Calculated properties

Mo4O11 (Pc) | r2SCAN+U | unit-cell volume (120 atoms) 1847 Å³
cubic sulphur (Pm-3m) | DFT (r2SCAN) | unit-cell volume 16.93 Å³ | number of atoms in the cell 1
orthorhombic PtO2F (C2221) | DFT (PBEsol) (remark: doubtful: two programs disagree under PBEsol) | cell volume 218.1 Å³ | number of atoms in the cell 16
C14 Laves phase Fe2Nb (P63/mmc) | PET-OMat-S (machine-learned potential) | conventional cell volume 156.9 Å³ | number of atoms in the cell 12
hexagonal cobalt zinc gallium silicide Co6ZnGaSi4 (P6/mmm) | HSE12s (remark: doubtful) | conventional cell volume 179.0 Å³ | number of formula units Z 1
orthorhombic Ti-Re-Pd-Cu compound TiRePd5Cu (Immm) | DFT (PBEsol) | cell volume (16 atoms) 226.3 Å³
Sn2ZnSeTe2 (P-3m1) | PET-OMAD-S (machine-learned potential) | unit cell volume 158.2 Å³ | number of formula units Z 1
tetragonal copper gallium antimonide Cu3Ga2Sb3 (P4/mmm) | r2SCAN+rVV10 | cell volume V 152.5 Å³ | number of atoms in the cell 8
hexagonal boron arsenide (P63/mmc) | r2SCAN+rVV10 | cell volume V (4 atoms) 73.70 Å³
rhombohedral cesium cadmium scandium chloride Cs4CdSc2Cl12 (R-3m) | DFT (PBEsol) | unit cell volume (hexagonal axes, Z = 3) 1639 Å³
monoclinic sodium strontium tantalum oxide Na3Sr2TaO6 (C2/m) | DFT (r2SCAN) | unit cell volume 342.5 Å³ | number of atoms in the cell 24
tetragonal niobium silicide Nb3Si2 (P4/mbm) | SevenNet-l3i5 (machine-learned potential) | unit-cell volume (Z = 2) 160.8 Å³ | volume per atom 16.08 Å³
cubic potassium sodium hydride K3NaH4 (Pm-3m) | DFT (r2SCAN) | volume of the conventional unit cell (8 atoms) 163.1 Å³
tetragonal Ba-Pt-Zn compound BaPt2Zn2 (I4/mmm) | DFT (PBEsol) | unit cell volume (10 atoms) 203.3 Å³ | volume per atom 20.33 Å³
Ca2HgBr6 (P-31m) | DFT (PBE) | cell volume 291.8 Å³ | number of atoms in the cell 9
hexagonal scandium phosphide ScP2 (P6/mmm) | DFT (r2SCAN) | unit-cell volume 49.88 Å³ | number of atoms in the cell 3
cubic barium iridium germanide Ba3Ir4Ge4 (I-43m) | r2SCAN+rVV10 | conventional cell volume (Z = 2) 480.5 Å³
orthorhombic titanium tungsten silicide TiW3Si2 (Fdd2) | DFT (r2SCAN) | unit cell volume 698.4 Å³ | number of formula units Z 8 | volume per atom 14.55 Å³
tetragonal Hf2GeSiO8 (I-4) | DFT (PBE) | unit cell volume (24 atoms) 245.2 Å³ | volume per atom 10.22 Å³
cubic Ti-Pd-Pt-Sn compound Ti4PdPt3Sn4 (P-43m) | DFT (r2SCAN) | unit cell volume 237.1 Å³ | number of formula units Z 1 | volume per atom 19.76 Å³
LiNiPO4 (Pnma) | r2SCANh | volume of the unit cell 271.6 Å³ | number of atoms in the cell 28
C11b Cr2Al (I4/mmm) | AM05 | unit-cell volume (Z = 2) 72.99 Å³
monoclinic InSrS2Cl (C2/m) | DFT (PBEsol) | cell volume V 548.3 Å³ | number of formula units Z 4
Heusler SnCuRh2 | PBE+D3 | volume of the conventional unit cell (16 atoms) 231.7 Å³ | volume per atom 14.48 Å³